First-principles data

HSE06 hybrid DFT run on tetragonal Ga₂NP (P4̄m2) finished: cell volume V (Z = 2) = 123.0 Å³
r²SCANh run on paraelectric CDP finished: unit cell volume = 231.4 Å³, number of formula units Z = 2
HISS run on monoclinic Bi₆La₃Sb₂As (C2/m) finished: volume of the conventional unit cell (Z = 2) = 707.4 Å³
PET-OMAD-S (machine-learned potential) run on cubic aluminium arsenate (F4̄3m) finished: unit cell volume = 493.7 Å³, number of atoms in the cell = 24
r2SCAN meta-GGA run on orthorhombic Ga₆AuPd₅ (Cmmm) finished: unit cell volume (Z = 2) = 358.3 Å³, volume per atom = 14.93 Å³
MACE-MPA-0 (machine-learned potential) run on orthorhombic HgGa₃Ni₂Co₂ (Fmmm) finished: unit cell volume = 423.7 Å³, number of atoms in the cell = 32, volume per atom = 13.24 Å³
PET-OMAD-S+D3(BJ) (machine-learned potential) run on Mg2Zn3Se3Te2 (Cm) finished: unit-cell volume (20 atoms) = 505.2 Å³, volume per atom = 25.26 Å³
r²SCAN+U run on tetragonal VTaO₅ (P4/n) finished: cell volume V (Z = 2) = 181.7 Å³
r2SCAN meta-GGA run on monoclinic InBiNa₂S₄ (P2/c) finished: volume of the conventional unit cell = 355.7 Å³, number of atoms in the cell = 16, volume per atom = 22.23 Å³
r2SCAN meta-GGA run on tetragonal ordered Cs₀.₅K₀.₅SrBi (P4mm) finished: cell volume V = 291.2 Å³, number of atoms in the cell = 6
DFT (PBEsol) run on tetragonal W₂CaBaO₈ (I4̄) finished: unit-cell volume = 352.1 Å³, number of formula units Z = 2
DFT (PBEsol) run on orthorhombic ZrGe₃O₈ (C222) finished: unit-cell volume = 274.9 Å³, number of atoms in the cell = 24
r2SCAN meta-GGA run on monoclinic Pt₂Rh₈Cr (C2/m) finished: conventional cell volume = 306.7 Å³, number of atoms in the cell = 22
r²SCAN+rVV10 run on orthorhombic Ac₄TeSeS₄ (Pmma) finished: volume of the unit cell = 648.4 Å³, number of formula units Z = 2
OFR2 run on TiRuAu2 (P4/mmm) finished: cell volume V (4 atoms) = 61.72 Å³
r²SCAN+rVV10 run on orthorhombic SnZrCs₂Te₄ (Ama2) finished: unit cell volume = 1297 Å³, number of atoms in the cell = 32
r2SCAN meta-GGA run on orthorhombic Fe₄Nb₃B₇ (Cmcm) finished: unit cell volume (56 atoms) = 527.0 Å³, volume per atom = 9.410 Å³
r2SCAN meta-GGA run on rocksalt tin(II) telluride finished: volume of the unit cell (Z = 4) = 258.6 Å³
DFT (PBE) run on hexagonal PbCuZr (P6₃/mmc) finished: volume of the unit cell = 119.4 Å³, number of formula units Z = 2
DFT (PBE) run on hcp copper finished: cell volume V = 24.19 Å³, number of atoms in the cell = 2
r²SCAN+SOC run on tetragonal ZnScMg₂ (P4mm) finished: unit cell volume (4 atoms) = 81.54 Å³
revPBE+D3 run on calcium metagermanate perovskite (Pnma) finished: unit cell volume = 211.2 Å³, number of atoms in the cell = 20, volume per atom = 10.56 Å³
r²SCAN+rVV10 run on ScHf2N3 (C2/m) finished: cell volume (Z = 4) = 273.8 Å³, volume per atom = 11.41 Å³
DFT-LDA run on tetragonal InTa₃ (P4/mmm) finished: unit cell volume = 71.73 Å³, number of formula units Z = 1
optPBE-vdW run on rhombohedral NbZrP₂ (R3m) finished: conventional cell volume (hexagonal axes) = 211.5 Å³, number of atoms in the cell = 12
r2SCAN meta-GGA run on tetragonal Au₂Re₂TaTi₂ (I4/mmm) finished: unit cell volume (Z = 2) = 224.7 Å³
DFT (PBEsol) run on cubic Cu₆LuSe₈ (Fm3̄m) finished: cell volume = 1525 Å³, number of atoms in the cell = 60
MS2 run on rhombohedral CdSiF₆ (R3̄) finished: volume of the unit cell (hexagonal axes) = 301.4 Å³, number of atoms in the cell = 24
OFR2 run on cubic ZnBe₃Te₄ (P4̄3m) finished: volume of the unit cell (Z = 1) = 189.6 Å³, volume per atom = 23.70 Å³
MACE-MPA-0 (machine-learned potential) run on cuprite copper(I) oxide finished: unit cell volume = 79.05 Å³, number of formula units Z = 2, volume per atom = 13.17 Å³
DFT (PBE) run on cubic Nb₄Si₃C (Pm3̄m) finished: cell volume V = 125.0 Å³, number of atoms in the cell = 8
r2SCAN meta-GGA run on rhombohedral Ni₂Co₇Y₃ (R3̄m) (remark: doubtful) finished: unit cell volume (hexagonal axes, Z = 3) = 521.1 Å³